DFT results

- Sn2TeSe6 (#162): SCAN (remark: doubtful: it includes the strain energy of another functional's geometry) formation enthalpy -0.23 eV/atom
- hexagonal Ti(0001)/rhombohedral B6P(0001) interface: r2SCAN+rVV10 shortest interatomic distance across the interface 2.32 Å, dipole-induced potential shift at the interface -0.225 eV
- Mo5Mn (Cmmm): r2SCAN meta-GGA average partial charge on molybdenum by Bader partitioning -0.03 e, average partial charge on manganese by Bader partitioning 0.17 e
- SrGa4 (#139): r2SCAN meta-GGA relative increase in electrical resistivity with temperature at room temperature 0.35 % per K, electrical resistivity at 77 K 3.6 micro-ohm cm, ρ_wire (8 nm, 300 K, best of three axes) 38 micro-ohm cm, current-weighted carrier mean free path ℓ (300 K) 13 nm, Drude relaxation time at room temperature 12 fs, κ_el at room temperature from the Wiedemann–Franz relation 39 W/mK
- Sn4CdTe5 (I4/m): DFT-LDA density of states within about 0.2 eV of the Fermi energy 0.136 states/eV per atom
- HfTiSSe3, V substituting for Ti in a sheet, 1 in 6: GGA-PBEsol (remark: doubtful: the moment doesn't fit the electron count, so bands are partly filled on this k-mesh) calculated occupied-unoccupied gap 0.000 eV
- L21 MnCo2Sn, (111)-plane biaxial strain: +1.5%: HSEsol magnetic moment per atom 1.55 μB per atom [observed: unstrained MnCo2Sn (Fm-3m): saturation moment per atom 1.27 μB]
- GaRhSe3 (R3m): r2SCAN+rVV10 density 6.24 g/cm^3, energy relative to competing phases 24 meV atom⁻¹, atomization energy per atom 3.98 eV/atom